Formula, Symmetry, Case, experimental value, Functional, Result
Al₂Ca₃P₄, C2/c, "Al self-interstitial, at the allowed chemical potentials that minimize its formation energy", -, r2SCAN with HSE06 band edges, energy of formation for net charge +3 with the electron chemical potential at the VBM -0.65 eV; energy of formation for net charge +2 with the electron chemical potential at the VBM 0.36 eV; energy of formation for net charge +1 with the electron chemical potential at the VBM 1.66 eV; energy of formation for net charge 0 with the electron chemical potential at the VBM 3.19 eV; energy of formation for net charge -1 with the electron chemical potential at the VBM 4.99 eV
Pb(OH)Cl (lead hydroxychloride), Pnma, -, -, r2SCAN meta-GGA, avg. on-site spring constant k of Pb 94 N/m; avg. on-site spring constant k of O 346 N/m; avg. on-site spring constant k of H 277 N/m; avg. on-site spring constant k of Cl 30 N/m
C₃H₆AgClN₄, Pnma, -, -, r2SCAN+rVV10, second-order elastic constant C11 31.7 GPa; second-order elastic constant C12 5.1 GPa; second-order elastic constant C13 20.0 GPa; second-order elastic constant C22 29.6 GPa; second-order elastic constant C23 4.6 GPa; second-order elastic constant C33 60.0 GPa
Ga₉Ir₂La, P6/mmm, -, -, r2SCAN meta-GGA, total spin moment (SOC included) 0.25 μB per formula unit
spinel ZnGa2O4, Fd-3m, -, density 6.1544 g/cm³, r2SCAN meta-GGA, energy above the convex hull 0.0 meV atom⁻¹; atomisation energy per atom 4.66 eV per atom; ρ 6.18 g/cm^3
Ga₄Pd₂Zr₃, C2/m, -, -, r2SCAN meta-GGA, computed band gap 0.00 eV
Ba₂P₂S₆ (barium hexathiohypodiphosphate), P2₁/c, -, -, r2SCAN+rVV10, electron band mass 1.40 mₑ
AlBrI₂, P1̄, -, -, PET-OMat-S+D3(BJ) (machine-learned potential), heat of formation -1.08 eV per atom
Zn₃Rh₄Zr, P4/mmm, -, -, r2SCAN meta-GGA, ⟨V_Bader⟩(Zr) 11.8 Å^3; ⟨V_Bader⟩(Rh) 17.2 Å^3; ⟨V_Bader⟩(Zn) 11.1 Å^3
LuSeAt, Pmmn, -, -, r2SCAN+rVV10, energy above the convex hull 0.0 meV atom⁻¹; ρ 7.36 g/cm^3; E_form (SOC) -1.654 eV per atom
SrRb₆Br₈, R3̄, -, -, r2SCAN+rVV10, electron effective mass m_n* (density of states) 0.39 mₑ; electron effective density of states (Nc) at 300 K 6.1e+18 per cm³; spacing of the two lowest CBs 1.35 eV; effective hole mass 18 mₑ; hole DOS effective mass 22 mₑ; effective density of states in the valence band at 300 K 2.5e+21 per cm³
Al2HfO5, Cmcm, -, -, r2SCAN meta-GGA, K/μ 2.09; speed of sound (longitudinal) 7.04 km s⁻¹; transverse elastic wave velocity v_t 3.81 km s⁻¹; average acoustic velocity 4.25 km s⁻¹; θ_D 568 K; κ_min 1.6 W m-1 K-1
BeCr₂Si₃(112̄0) surface, P3₁12, -, -, r2SCAN meta-GGA, specific surface energy 1.99 J/m²
NiSiS₃, C2/m, -, -, rVV10, lowest optical phonon frequency at Γ (imaginary shown as negative) 56.83 cm^-1
AgLaSrSe₂S, Cmcm, Sr vacancy defect, -, r2SCAN+rVV10 with HSE06 band edges, (-/2-) thermodynamic transition level above the valence band edge 0.65 eV; (-/2-) thermodynamic transition level below the conduction band edge 1.66 eV
tetragonal perovskite SZO, -, electrons in the conduction band, -, r2SCAN with spin–orbit coupling, thermopower at 900 K for a doping level of 1e+18 cm⁻³ -709 μV/K; thermopower at 900 K for a doping level of 1e+19 cm⁻³ -511 μV/K; thermopower at 900 K for a doping level of 1e+20 cm⁻³ -316 μV/K; thermopower at 900 K for a doping level of 1e+21 cm⁻³ -142 μV/K
Cr₈NbTaHf₂, P4̄m2, (2+2) SL, -, r2SCAN meta-GGA, heat of formation 0.08 eV per atom
YHTe, P6̄m2, -, -, r2SCAN meta-GGA, V/N 19.6 Å³ per atom
ScBr₃ (scandium bromide), R3̄, p-type carriers, -, HSE06 with spin–orbit coupling, thermopower at 300 K for a doping level of 1e+18 cm⁻³ 569 μV/K; thermopower at 300 K for a doping level of 1e+19 cm⁻³ 373 μV/K; thermopower at 300 K for a doping level of 1e+20 cm⁻³ 194 μV/K; thermopower at 300 K for a doping level of 1e+21 cm⁻³ 68 μV/K
Ta₄C₂SbAs, P6̄m2, -, -, r2SCAN meta-GGA, heat of formation -0.51 eV per atom
PtRhLaCa, Amm2, -, -, r2SCAN meta-GGA, Ca 3d contribution to N(E_F) in states per eV per Ca atom 0.084; La 5d contribution to N(E_F) in states per eV per La atom 0.16; La 4f contribution to N(E_F) in states per eV per La atom 0.021; Rh 4d contribution to N(E_F) in states per eV per Rh atom 0.13; Pt 5d contribution to N(E_F) in states per eV per Pt atom 0.062
Hf₂N₂Se, P6₃/mmc, (0001) plane strained biaxially by -0.8%, -, HSE06 hybrid DFT, computed band gap 1.44 eV
Pb2SnSSe2, P-3m1, +1% biaxial strain in the (10-10) plane, -, DFT (PBEsol), lowest optical phonon frequency at Γ (imaginary shown as negative) 38.26 cm^-1
BaSrAg4Pd2, Amm2, 1 + 1 superlattice, -, PET-OMAD-S (machine-learned potential), V/N 22.4 Å³ per atom
Hf₇Ba₂O₁₆, R3̄, calculated at 600 K, -, r2SCAN meta-GGA, median phonon mean free path for heat conduction 12 nm; median phonon group velocity (heat-carrying modes) 2.9 km s⁻¹; median lifetime of heat-carrying phonons 3.7 ps
CuCo2(AsO4)2, P-1, -, -, r2SCAN+U, high-frequency edge of the phonon DOS 904 cm^-1; maximum longitudinal phonon frequency at the Gamma point 897 cm^-1; first moment of the normalized phonon density of states 387 cm^-1; Debye characteristic temperature from the first moment of the phonon spectrum 743 K; largest phonon band gap 166 cm^-1; E_ZPE 72.0 meV atom⁻¹
ScSbS₃, P2₁/m, -, -, HSE06 with spin–orbit coupling, "S (undoped, τ ∝ 1/DOS, 600 K) 531 μV/K; S (undoped, τ ∝ 1/DOS, 900 K) 334 μV/K"
VTiN, P4/nmm, -, -, r2SCAN meta-GGA, bulk modulus B 242 GPa
Ni₁₅TaSb₄, P4/mmm, -, -, r2SCAN meta-GGA, ⟨V_Bader⟩(Ta) 12.4 Å^3; ⟨V_Bader⟩(Ni) 11.5 Å^3; ⟨V_Bader⟩(Sb) 16.4 Å^3
FeSeF₇, C2, -, -, r2SCAN+U+rVV10, largest local moment 4.08 Bohr magnetons; spontaneous magnetization 0.00 T; energetic preference for ferromagnetism over the lowest-lying alternative ordering -119 meV per magnetic atom
MgSnSe2, C2/m, -, -, r2SCAN meta-GGA, ρ 5.174 g/cm^3; mean distance to the closest neighbouring atom 2.822 angstrom; a 13.48 angstrom; unit-cell edge length b 4.066 angstrom; unit cell dimension c 7.171 angstrom; angle between the a and c axes of the conventional cell 100.5 °
AlGaPd₆Ba₂, R3̄m, -, -, r2SCAN meta-GGA, worst-axis resistivity scaling figure of merit ρ_0 × λ 883 ×10⁻¹⁶ Ω m²